{"compound": "tapiolite-(Mn) (manganese(II) tantalate)", "method": "r2SCAN+U", "mean atoms-in-molecules (AIM) charge on Mn [e]": 1.60, "mean atoms-in-molecules (AIM) charge on Ta [e]": 3.05, "mean atoms-in-molecules (AIM) charge on O [e]": -1.28}
{"compound": "At2 O6 Zn1", "space_group": "P2_1", "method": "r2SCAN meta-GGA", "mean atoms-in-molecules (AIM) charge on Zn [e]": 1.43, "mean atoms-in-molecules (AIM) charge on At [e]": 2.77, "mean atoms-in-molecules (AIM) charge on O [e]": -1.16}
{"compound": "C7H8MnN4O3", "space_group": "P-1", "method": "r2SCAN+rVV10", "mean atoms-in-molecules (AIM) charge on Mn [e]": 1.57, "mean atoms-in-molecules (AIM) charge on C [e]": 0.27, "mean atoms-in-molecules (AIM) charge on O [e]": -1.28, "mean atoms-in-molecules (AIM) charge on N [e]": -0.51, "mean atoms-in-molecules (AIM) charge on H [e]": 0.30}
{"compound": "Pu2SnCl8", "space_group": "C2/m", "method": "r2SCAN+rVV10", "mean atoms-in-molecules (AIM) charge on Pu [e]": 2.06, "mean atoms-in-molecules (AIM) charge on Sn [e]": 1.36, "mean atoms-in-molecules (AIM) charge on Cl [e]": -0.68}
{"compound": "Ag1 Eu2 Te4", "space_group": "P-4m2", "method": "r2SCAN+rVV10", "mean atoms-in-molecules (AIM) charge on Ag [e]": -0.04, "mean atoms-in-molecules (AIM) charge on Eu [e]": 1.45, "mean atoms-in-molecules (AIM) charge on Te [e]": -0.71}
{"compound": "Ga9 Ir3 Sr2", "space_group": "C2/c", "method": "r2SCAN meta-GGA", "mean atoms-in-molecules (AIM) charge on Sr [e]": 1.30, "mean atoms-in-molecules (AIM) charge on Ir [e]": -1.44, "mean atoms-in-molecules (AIM) charge on Ga [e]": 0.19}
{"compound": "Cs5 Np1 S6", "space_group": "C2/m", "method": "r2SCAN+rVV10", "mean atoms-in-molecules (AIM) charge on Cs [e]": 0.79, "mean atoms-in-molecules (AIM) charge on Np [e]": 2.02, "mean atoms-in-molecules (AIM) charge on S [e]": -1.00}
{"compound": "Th2Te3O11", "space_group": "P21/c", "method": "r2SCAN meta-GGA", "mean atoms-in-molecules (AIM) charge on Th [e]": 2.89, "mean atoms-in-molecules (AIM) charge on Te [e]": 2.75, "mean atoms-in-molecules (AIM) charge on O [e]": -1.28}
{"compound": "F9 Ni1 Pb2 Rb3", "space_group": "P-3m1", "method": "r2SCAN+U", "mean atoms-in-molecules (AIM) charge on Rb [e]": 0.91, "mean atoms-in-molecules (AIM) charge on Pb [e]": 1.58, "mean atoms-in-molecules (AIM) charge on Ni [e]": 1.49, "mean atoms-in-molecules (AIM) charge on F [e]": -0.82}
{"compound": "H2 O5 V2", "space_group": "C2/m", "method": "r2SCAN+U+rVV10", "mean atoms-in-molecules (AIM) charge on V [e]": 2.24, "mean atoms-in-molecules (AIM) charge on O [e]": -1.16, "mean atoms-in-molecules (AIM) charge on H [e]": 0.66}
{"compound": "Fe12 P7 Y2", "space_group": "P-6", "method": "r2SCAN meta-GGA", "mean atoms-in-molecules (AIM) charge on Y [e]": 1.67, "mean atoms-in-molecules (AIM) charge on Fe [e]": 0.35, "mean atoms-in-molecules (AIM) charge on P [e]": -1.08}
{"compound": "LaNi6Zn6", "space_group": "Immm", "method": "r2SCAN meta-GGA", "mean atoms-in-molecules (AIM) charge on La [e]": 1.44, "mean atoms-in-molecules (AIM) charge on Ni [e]": -0.34, "mean atoms-in-molecules (AIM) charge on Zn [e]": 0.10}
{"compound": "Cs4 P2 Pt1", "space_group": "R-3m", "method": "r2SCAN+rVV10", "mean atoms-in-molecules (AIM) charge on Cs [e]": 0.71, "mean atoms-in-molecules (AIM) charge on Pt [e]": -0.78, "mean atoms-in-molecules (AIM) charge on P [e]": -1.04}
{"compound": "Ba6IrAg2", "space_group": "P21/c", "method": "r2SCAN meta-GGA", "mean atoms-in-molecules (AIM) charge on Ba [e]": 0.85, "mean atoms-in-molecules (AIM) charge on Ir [e]": -2.05, "mean atoms-in-molecules (AIM) charge on Ag [e]": -1.52}
{"compound": "Ca1 La1 Mg4", "space_group": "Imm2", "method": "r2SCAN meta-GGA", "mean atoms-in-molecules (AIM) charge on Ca [e]": 1.29, "mean atoms-in-molecules (AIM) charge on La [e]": 0.89, "mean atoms-in-molecules (AIM) charge on Mg [e]": -0.54}
{"compound": "Be1 Ga4 Rh5", "space_group": "P4/mmm", "method": "r2SCAN meta-GGA", "mean atoms-in-molecules (AIM) charge on Rh [e]": -0.85, "mean atoms-in-molecules (AIM) charge on Be [e]": 1.51, "mean atoms-in-molecules (AIM) charge on Ga [e]": 0.69}
{"compound": "O12 Rb2 Te3 Y1", "space_group": "R-3m", "method": "r2SCAN meta-GGA", "mean atoms-in-molecules (AIM) charge on Rb [e]": 0.92, "mean atoms-in-molecules (AIM) charge on Y [e]": 2.30, "mean atoms-in-molecules (AIM) charge on Te [e]": 3.51, "mean atoms-in-molecules (AIM) charge on O [e]": -1.22}
{"compound": "Au5 Cu4 Ge1", "space_group": "P4/mmm", "method": "r2SCAN meta-GGA", "mean atoms-in-molecules (AIM) charge on Cu [e]": 0.37, "mean atoms-in-molecules (AIM) charge on Au [e]": -0.35, "mean atoms-in-molecules (AIM) charge on Ge [e]": 0.26}
{"compound": "Y2Pd3ZnSi4", "space_group": "P-4m2", "method": "r2SCAN meta-GGA", "mean atoms-in-molecules (AIM) charge on Y [e]": 1.76, "mean atoms-in-molecules (AIM) charge on Pd [e]": -1.31, "mean atoms-in-molecules (AIM) charge on Zn [e]": 0.07, "mean atoms-in-molecules (AIM) charge on Si [e]": 0.08}
{"compound": "Cu2 Sc1 Te3", "space_group": "C2/m", "method": "r2SCAN+rVV10", "mean atoms-in-molecules (AIM) charge on Cu [e]": 0.14, "mean atoms-in-molecules (AIM) charge on Sc [e]": 1.63, "mean atoms-in-molecules (AIM) charge on Te [e]": -0.63}
{"compound": "Br6 I2 Pb3 Sn1", "space_group": "C2/m", "method": "r2SCAN+rVV10", "mean atoms-in-molecules (AIM) charge on Pb [e]": 1.14, "mean atoms-in-molecules (AIM) charge on Sn [e]": 1.21, "mean atoms-in-molecules (AIM) charge on I [e]": -0.49, "mean atoms-in-molecules (AIM) charge on Br [e]": -0.61}
{"compound": "Pt2AuZn", "space_group": "R-3m", "method": "r2SCAN meta-GGA", "mean atoms-in-molecules (AIM) charge on Pt [e]": -0.33, "mean atoms-in-molecules (AIM) charge on Au [e]": 0.01, "mean atoms-in-molecules (AIM) charge on Zn [e]": 0.65}
{"compound": "C4H12Br4CuN2", "space_group": "C2/c", "method": "r2SCAN+rVV10", "mean atoms-in-molecules (AIM) charge on N [e]": -1.10, "mean atoms-in-molecules (AIM) charge on H [e]": 0.22, "mean atoms-in-molecules (AIM) charge on Cu [e]": 0.81, "mean atoms-in-molecules (AIM) charge on C [e]": 0.27, "mean atoms-in-molecules (AIM) charge on Br [e]": -0.59}
{"compound": "B1 Li2 Pd3", "space_group": "P4_332", "method": "r2SCAN meta-GGA", "mean atoms-in-molecules (AIM) charge on Li [e]": 0.86, "mean atoms-in-molecules (AIM) charge on Pd [e]": -0.60, "mean atoms-in-molecules (AIM) charge on B [e]": 0.07}
{"compound": "Ca3Ti5O12", "space_group": "C2/c", "method": "r2SCAN+U", "mean atoms-in-molecules (AIM) charge on Ca [e]": 1.62, "mean atoms-in-molecules (AIM) charge on Ti [e]": 2.19, "mean atoms-in-molecules (AIM) charge on O [e]": -1.32}
{"compound": "Cs1 K2", "space_group": "P6_3/mmc", "method": "r2SCAN meta-GGA", "mean atoms-in-molecules (AIM) charge on Cs [e]": 0.48}
{"compound": "Hf1 La2 Se5", "space_group": "Pnma", "method": "r2SCAN meta-GGA", "mean atoms-in-molecules (AIM) charge on La [e]": 1.84, "mean atoms-in-molecules (AIM) charge on Hf [e]": 2.10, "mean atoms-in-molecules (AIM) charge on Se [e]": -1.16}
{"compound": "SrYAuTe3", "space_group": "Cmcm", "method": "r2SCAN+rVV10", "mean atoms-in-molecules (AIM) charge on Sr [e]": 1.50, "mean atoms-in-molecules (AIM) charge on Y [e]": 1.87, "mean atoms-in-molecules (AIM) charge on Au [e]": -0.47, "mean atoms-in-molecules (AIM) charge on Te [e]": -0.96}
{"compound": "Ti5Nb2Au", "space_group": "I4/mmm", "method": "r2SCAN meta-GGA", "mean atoms-in-molecules (AIM) charge on Ti [e]": 0.77, "mean atoms-in-molecules (AIM) charge on Nb [e]": -0.81, "mean atoms-in-molecules (AIM) charge on Au [e]": -2.24}
{"compound": "Ni3 Si2 Zn1", "space_group": "P1", "method": "r2SCAN meta-GGA", "mean atoms-in-molecules (AIM) charge on Ni [e]": -0.36, "mean atoms-in-molecules (AIM) charge on Zn [e]": 0.33, "mean atoms-in-molecules (AIM) charge on Si [e]": 0.37}
{"compound": "Ag2 Al1 Ba8", "space_group": "Cm", "method": "r2SCAN meta-GGA", "mean atoms-in-molecules (AIM) charge on Ba [e]": 0.69, "mean atoms-in-molecules (AIM) charge on Ag [e]": -1.74, "mean atoms-in-molecules (AIM) charge on Al [e]": -2.08}
{"compound": "Gd1 Te6 U1", "space_group": "Amm2", "method": "r2SCAN+rVV10", "mean atoms-in-molecules (AIM) charge on Gd [e]": 1.70, "mean atoms-in-molecules (AIM) charge on U [e]": 1.68, "mean atoms-in-molecules (AIM) charge on Te [e]": -0.56}